First-principles data

SrCoB (space group P4/nmm) by anisotropic Eliashberg theory in PBEsol → critical temperature within the anisotropic Migdal–Eliashberg formalism 0.0 K
ordered InTe0.25S0.75, free-standing 2D crystal, +1% in-plane biaxial strain by HSEsol → computed band gap Eg 2.4 eV